r2SCAN+U predicts that TiNbO₄ in No. 8 has a 3d orbital population per Ti atom (occupied states) of 1.9, an occupied Ti 3d band center relative to the valence band maximum of -5.23 eV, a 4d orbital population per Nb atom (occupied states) of 2.7, an occupied Nb 4d band center relative to the valence band maximum of -5.70 eV, a 2p orbital population per O atom (occupied states) of 4.9 and an occupied O 2p band center relative to the valence band maximum of -5.35 eV.
r2SCAN meta-GGA predicts that Zr2P in Cmmm has a first-neighbor distance r(Zr–P) of 2.59 Å.
r2SCAN meta-GGA predicts that Ca₃IrN₃ in No. 176 has a density of states at the Fermi energy including spin-orbit interaction of 0.48 per eV per atom and a binding energy per atom relative to free atoms (SOC included) of 4.65 eV atom⁻¹.
r2SCAN meta-GGA gives BaTi₂AlO₆ in No. 8 (-2% [001] uniaxial strain) an atomic volume of 11.1 A^3/atom.
r2SCAN meta-GGA gives Cs₂RbYBr₆ in No. 225 an atomic volume of 43.3 A^3/atom.
vdW-DF-C09 gives MnRhZn6 in Fm-3m a total magnetic moment per atom of 0.32 μB/atom.
r2SCAN+rVV10 with HSE06 band edges gives Fm-3m NaCl(100) on Fm-3m ScN(100) a valence-band offset (film minus the substrate) of -3.81 eV and a conduction-band offset (film minus the substrate) of 1.95 eV.
r2SCAN meta-GGA predicts that Al2Se3 in Cc has a cv at 298 K of 0.385 J/(g K).